First-principles data

Task: estimate the HSE result for interstitial Ag in amorphous TeO2 (remark: this method failed its lab check; a learned potential made the glass; the carrier often lies away from the defect).
Answer: standard deviation over sites of the transition level above valence band (+3/+2) 0.49 eV and standard deviation over sites of the transition level above valence band (+3/+1) 0.20 eV

Task: estimate the HSE result for iodine substituting for oxygen (I_{O}) in glassy Ga2O3 (remark: this method failed its lab check; a learned potential made the glass; often metastable; the carrier often lies away from the defect).
Answer: standard deviation over sites of the transition level above valence band (+1/-1) 0.26 eV